{"compound": "orthorhombic Cs2UO9P2", "space_group": "No. 59", "system": "barium at the cesium position (Ba_Cs), 4e site (0.25, 0.07, 0.48)", "method": "r2SCAN with HSE06 band edges", "remark": "further charges may be stable", "unpaired-spin count for q = +1": 0.00, "unpaired-spin count for q = 0": 1}
{"compound": "cubic ZnSe", "system": "zinc self-interstitial (Zn_i)", "method": "r2SCAN with HSE06 band edges", "remark": "further charges may be stable", "E_ZPL (hole capture, initial charge 0) [eV]": 1.88, "Franck-Condon shift dFC for capture of a hole by a center of charge 0 [eV]": 0.26, "mean phonon energy ħω for hole capture at q = 0 [meV]": 24, "Huang–Rhys factor (lower bound) for hole capture in the 0 charge state": 11.0, "classical activation barrier to radiationless hole capture at a centre of charge 0 [eV]": 2.46, "peak emission energy Eem for hole capture at charge 0 (if radiative) [eV]": 1.61}
{"compound": "orthorhombic Pt2CdZnMg2O8", "space_group": "No. 44", "system": "+0.5% [010] uniaxial strain", "method": "MACE-MPA-0+D3(BJ) (machine-learned potential)", "volume per atom [Å³ per atom]": 12}
{"compound": "tetragonal Cu3MnCa2Ge4", "space_group": "No. 115", "method": "r2SCAN", "log-log slope of magnetic moment versus volume": 0.60, "bulk modulus [GPa]": 81.7}
{"compound": "monoclinic WO3", "space_group": "No. 14", "system": "interstitial copper (Cu_i)", "method": "r2SCAN with HSE06 band edges", "remark": "further charges may be stable", "charge-state transition level (1+/2+) referenced to the VBM [eV]": 1.96, "charge-state transition level (1+/2+) under the CBM [eV]": 1.12}
{"compound": "cubic TaTi7C8", "space_group": "No. 225", "system": "(110)-oriented surface, Ti3TaC4 termination above Ti4C4", "method": "r2SCAN", "work function Φ [eV]": 4.0}
{"compound": "triclinic InSeO4H", "space_group": "No. 2", "system": "hydrogen self-interstitial (H_i)", "method": "r2SCAN with HSE06 band edges", "FWHM at room temperature of the luminescence from hole capture by a centre of charge 0 [eV]": 0.83}
{"compound": "hexagonal Zn3Si", "space_group": "No. 194", "method": "LDA", "enthalpy of formation [eV per atom]": 0.2}
{"compound": "triclinic C22H28I2N4O2PtS2", "space_group": "No. 2", "method": "r2SCAN with spin–orbit coupling", "valence-band spin-splitting energy [meV]": 0.00, "valence-band spin-splitting coefficient α [eV Å]": 0.00, "conduction-electron spin splitting [meV]": 0.00, "spin-splitting coefficient α for conduction electrons [eV Å]": 0.00}
{"compound": "dehydrated natrolite (Al2Na2Si3O10)", "space_group": "No. 5", "method": "r2SCAN", "remark": "signs depend on the cell's orientation", "electro-optic tensor element r32 [pm/V]": 0.00, "electro-optic tensor element r22 [pm/V]": 0.00}
{"compound": "Ba2Ga3Ge5", "space_group": "P-4m2", "method": "r2SCAN", "elastic modulus c11 [GPa]": 88.8, "elastic modulus c12 [GPa]": 58.3, "elastic modulus c13 [GPa]": 24.1, "elastic modulus c33 [GPa]": 102, "elastic modulus c44 [GPa]": 30.2, "elastic modulus c66 [GPa]": 21.6}
{"compound": "monoclinic CdK3B5O10", "space_group": "No. 14", "system": "structure relaxed at the r²SCAN level", "method": "G0W0 and the Bethe-Salpeter equation, for the lowest exciton, which may be dark or indirect", "theoretical Eg^opt [eV]": 5.98}